Calculated properties

According to DFT-HSE06, hexagonal AgTaCu2 [P-6m2, no. 187] has a unit-cell volume of 61.44 Å³ and a number of atoms in the cell of 4.
According to SevenNet-l3i5 (machine-learned potential), cubic La3Cu4Ge4 [I-43m, no. 217] has a unit-cell volume (22 atoms) of 439.4 Å³ and a volume per atom of 19.97 Å³.
At the DFT-r2SCAN level, tetragonal Au4Cd [I4/m, no. 87] shows a unit-cell volume (Z = 2) of 179.4 Å³.
At the DFT-PBEsol level, Zn3CuO [Pm-3m] shows a unit-cell volume of 67.08 Å³ and a number of atoms in the cell of 5.